## SbNS2F6 (C2/m), at 2 GPa
rVV10 results
minimum optical phonon frequency ω_min at the Γ point (imaginary modes negative): 63.79 cm-1

## platinum sulfide (Pt3S8) (R-3, rhombohedral)
HSE results
mean atomic volume: 18 A^3/atom